{"compound": "AgAuBi", "space_group": "F-43m", "method": "r2SCAN", "hull distance [meV atom⁻¹]": 71, "atomization energy per atom [eV atom⁻¹]": 2.84, "total DOS at the Fermi energy [per eV per atom]": 0.32, "bare Sommerfeld coefficient [mJ/(mol K²)]": 2.28, "mass density [g/cc]": 11.75, "E_form (SOC) [eV atom⁻¹]": 0.055}
{"compound": "CaP15", "space_group": "P-1", "method": "r2SCAN+rVV10", "hull distance [meV atom⁻¹]": 39, "atomization energy per atom [eV atom⁻¹]": 3.62, "total DOS at the Fermi energy [per eV per atom]": 0.29, "bare Sommerfeld coefficient [mJ/(mol K²)]": 10.9, "mass density [g/cc]": 2.56}
{"compound": "Y3LaS4", "space_group": "Cmmm", "method": "r2SCAN", "hull distance [meV atom⁻¹]": 14, "atomization energy per atom [eV atom⁻¹]": 5.81, "total DOS at the Fermi energy [per eV per atom]": 0.46, "bare Sommerfeld coefficient [mJ/(mol K²)]": 8.64, "mass density [g/cc]": 4.99}
{"compound": "Co4Zr3Sc", "space_group": "Pmmm", "method": "r2SCAN", "hull distance [meV atom⁻¹]": 1, "atomization energy per atom [eV atom⁻¹]": 5.33, "total DOS at the Fermi energy [per eV per atom]": 0.48, "bare Sommerfeld coefficient [mJ/(mol K²)]": 9.12, "mass density [g/cc]": 7.05}
{"compound": "SnHf2", "space_group": "Pnma", "method": "r2SCAN", "hull distance [meV atom⁻¹]": 28, "atomization energy per atom [eV atom⁻¹]": 5.69, "total DOS at the Fermi energy [per eV per atom]": 0.65, "bare Sommerfeld coefficient [mJ/(mol K²)]": 4.56, "mass density [g/cc]": 12.25, "E_form (SOC) [eV atom⁻¹]": -0.357}
{"compound": "Mg6CuCaO8", "space_group": "P4/mmm", "method": "r2SCAN", "hull distance [meV atom⁻¹]": 100, "atomization energy per atom [eV atom⁻¹]": 5.07, "total DOS at the Fermi energy [per eV per atom]": 0.06, "bare Sommerfeld coefficient [mJ/(mol K²)]": 2.4, "mass density [g/cc]": 3.94}
{"compound": "PuSn2I6", "space_group": "C2/m", "method": "r2SCAN+rVV10", "hull distance [meV atom⁻¹]": 89, "atomization energy per atom [eV atom⁻¹]": 2.95, "total DOS at the Fermi energy [per eV per atom]": 0.14, "bare Sommerfeld coefficient [mJ/(mol K²)]": 2.88, "mass density [g/cc]": 5.55, "E_form (SOC) [eV atom⁻¹]": -0.749}
{"compound": "Pu2RbCs3Br9", "space_group": "C2/m", "method": "r2SCAN+U", "hull distance [meV atom⁻¹]": 15, "total DOS at the Fermi energy [per eV per atom]": 0.43, "bare Sommerfeld coefficient [mJ/(mol K²)]": 15.0, "mass density [g/cc]": 4.16, "density of states at the Fermi energy including spin-orbit interaction [per eV per atom]": 0.44}
{"compound": "Ru2Mg3Y2", "space_group": "C2/m", "method": "r2SCAN", "hull distance [meV atom⁻¹]": 19, "atomization energy per atom [eV atom⁻¹]": 3.91, "total DOS at the Fermi energy [per eV per atom]": 0.63, "bare Sommerfeld coefficient [mJ/(mol K²)]": 10.43, "mass density [g/cc]": 4.92}
{"compound": "IrNi2Hf3", "space_group": "Cmmm", "method": "r2SCAN", "hull distance [meV atom⁻¹]": 76, "atomization energy per atom [eV atom⁻¹]": 6.53, "total DOS at the Fermi energy [per eV per atom]": 0.63, "bare Sommerfeld coefficient [mJ/(mol K²)]": 8.88, "mass density [g/cc]": 14.29, "E_form (SOC) [eV atom⁻¹]": -0.620}
{"compound": "Pd6Sb2Se", "space_group": "P-62m", "method": "r2SCAN", "hull distance [meV atom⁻¹]": 116, "atomization energy per atom [eV atom⁻¹]": 3.90, "total DOS at the Fermi energy [per eV per atom]": 0.65, "bare Sommerfeld coefficient [mJ/(mol K²)]": 13.77, "mass density [g/cc]": 10.43, "E_form (SOC) [eV atom⁻¹]": -0.314}
{"compound": "K3Sb2", "space_group": "C2/c", "method": "r2SCAN+rVV10", "hull distance [meV atom⁻¹]": 26, "atomization energy per atom [eV atom⁻¹]": 2.21, "total DOS at the Fermi energy [per eV per atom]": 0.78, "bare Sommerfeld coefficient [mJ/(mol K²)]": 9.15, "mass density [g/cc]": 3.13, "E_form (SOC) [eV atom⁻¹]": -0.550}
{"compound": "AuCu3Mg4", "space_group": "P4/mmm", "method": "r2SCAN", "hull distance [meV atom⁻¹]": 72, "atomization energy per atom [eV atom⁻¹]": 2.95, "total DOS at the Fermi energy [per eV per atom]": 0.28, "bare Sommerfeld coefficient [mJ/(mol K²)]": 5.20, "mass density [g/cc]": 6.38, "E_form (SOC) [eV atom⁻¹]": -0.208}
{"compound": "Y5CTe5", "space_group": "C2/m", "method": "r2SCAN+rVV10", "hull distance [meV atom⁻¹]": 79, "atomization energy per atom [eV atom⁻¹]": 5.22, "total DOS at the Fermi energy [per eV per atom]": 0.26, "bare Sommerfeld coefficient [mJ/(mol K²)]": 6.8, "mass density [g/cc]": 5.76, "E_form (SOC) [eV atom⁻¹]": -1.402}
{"compound": "Sn2AgLa", "space_group": "Cmcm", "method": "r2SCAN", "hull distance [meV atom⁻¹]": 90, "atomization energy per atom [eV atom⁻¹]": 3.82, "total DOS at the Fermi energy [per eV per atom]": 0.40, "bare Sommerfeld coefficient [mJ/(mol K²)]": 3.76, "mass density [g/cc]": 7.47, "E_form (SOC) [eV atom⁻¹]": -0.496}
{"compound": "IrTl2Na2O6", "space_group": "C2/m", "method": "r2SCAN", "hull distance [meV atom⁻¹]": 37, "atomization energy per atom [eV atom⁻¹]": 3.89, "total DOS at the Fermi energy [per eV per atom]": 0.25, "bare Sommerfeld coefficient [mJ/(mol K²)]": 6.5, "mass density [g/cc]": 7.90, "E_form (SOC) [eV atom⁻¹]": -1.107}
{"compound": "VNi2Ge", "space_group": "P21/m", "method": "r2SCAN", "hull distance [meV atom⁻¹]": 95, "atomization energy per atom [eV atom⁻¹]": 4.70, "total DOS at the Fermi energy [per eV per atom]": 0.63, "bare Sommerfeld coefficient [mJ/(mol K²)]": 5.96, "mass density [g/cc]": 8.12}
{"compound": "Al3IrSr", "space_group": "Imma", "method": "r2SCAN", "hull distance [meV atom⁻¹]": 70, "atomization energy per atom [eV atom⁻¹]": 4.56, "total DOS at the Fermi energy [per eV per atom]": 0.27, "bare Sommerfeld coefficient [mJ/(mol K²)]": 3.20, "mass density [g/cc]": 5.59, "E_form (SOC) [eV atom⁻¹]": -0.613}
{"compound": "Al11MnY", "space_group": "C2/m", "method": "r2SCAN", "hull distance [meV atom⁻¹]": 37, "atomization energy per atom [eV atom⁻¹]": 3.78, "total DOS at the Fermi energy [per eV per atom]": 0.40, "bare Sommerfeld coefficient [mJ/(mol K²)]": 12.2, "mass density [g/cc]": 3.38}
{"compound": "CoMnAs", "space_group": "Pnma", "method": "r2SCAN", "hull distance [meV atom⁻¹]": 37, "atomization energy per atom [eV atom⁻¹]": 3.90, "total DOS at the Fermi energy [per eV per atom]": 0.26, "bare Sommerfeld coefficient [mJ/(mol K²)]": 1.80, "mass density [g/cc]": 7.87}
{"compound": "Zn2La2Ge", "space_group": "C2/m", "method": "r2SCAN", "hull distance [meV atom⁻¹]": 115, "atomization energy per atom [eV atom⁻¹]": 3.48, "total DOS at the Fermi energy [per eV per atom]": 0.28, "bare Sommerfeld coefficient [mJ/(mol K²)]": 3.30, "mass density [g/cc]": 6.72}
{"compound": "Y5Ru4Sn", "space_group": "P4/mmm", "method": "r2SCAN", "hull distance [meV atom⁻¹]": 62, "atomization energy per atom [eV atom⁻¹]": 5.31, "total DOS at the Fermi energy [per eV per atom]": 0.47, "bare Sommerfeld coefficient [mJ/(mol K²)]": 11.0, "mass density [g/cc]": 7.67, "E_form (SOC) [eV atom⁻¹]": -0.405}
{"compound": "CrMn3Na4Se8", "space_group": "R-3m", "method": "r2SCAN", "hull distance [meV atom⁻¹]": 2, "atomization energy per atom [eV atom⁻¹]": 3.39, "total DOS at the Fermi energy [per eV per atom]": 0.32, "bare Sommerfeld coefficient [mJ/(mol K²)]": 12.3, "mass density [g/cc]": 4.60}
{"compound": "AlIn3Ba3", "space_group": "C2/m", "method": "r2SCAN", "hull distance [meV atom⁻¹]": 28, "atomization energy per atom [eV atom⁻¹]": 2.92, "total DOS at the Fermi energy [per eV per atom]": 0.51, "bare Sommerfeld coefficient [mJ/(mol K²)]": 8.47, "mass density [g/cc]": 5.05}